SevenNet-0 (machine-learned potential) run on O6 Sn1 Sr2 Ti1 (Pmm2, orthorhombic) finished: cell volume V (10 atoms) = 131.9 Å³, volume per atom = 13.19 Å³
r2SCAN+D4 run on C₆H₂B₂Cl₂O₄ (P1̄, triclinic) finished: cell volume V (16 atoms) = 205.5 Å³, volume per atom = 12.84 Å³
PET-OMAD-S+D3(BJ) (machine-learned potential) run on Mo1 Se4 W1 (C2/m, monoclinic) finished: cell volume V = 449.9 Å³, number of atoms in the cell = 24
PBE run on GST225 (Ge₂Sb₂Te₅) (Cm, monoclinic) finished: cell volume V (Z = 2) = 579.1 Å³, volume per atom = 32.17 Å³